Calculated properties

formula & space group & system & functional & upper cut-off frequency enclosing 50% of the integrated spectral thermal conductivity κ(ω) [1/cm] & upper cut-off frequency enclosing 90% of the integrated spectral thermal conductivity κ(ω) [1/cm] \\
\hline
Ba$_{3}$Sc$_{2}$H$_{2}$O$_{5}$ & I4/mmm, no. 139 & 600 K & DFT (r2SCAN) & 48 & 306 \\
1T-PdTe$_{2}$ & - & 300 K & r²SCAN+rVV10 & 62 & 97 \\
BaGdCuSe$_{3}$ & Cmcm, no. 63 & 300 K & r²SCAN+rVV10 & 40 & 107 \\
Fe(TeO3)F & P21/c & at 300 K & r²SCAN+U & 50 & 175 \\
GaTeF & Pnnm & at 300 K & r²SCAN+rVV10 & 35 & 86 \\
NaCuO$_{2}$ & C2/m, no. 12 & 300 K & DFT (r2SCAN) & 121 & 259 \\
TmWO4Cl & P-1 & at 600 K & DFT (r2SCAN) & 43 & 280 \\
RbPdAlF6 & Pnma & at 300 K & DFT (r2SCAN) & 171 & 557 \\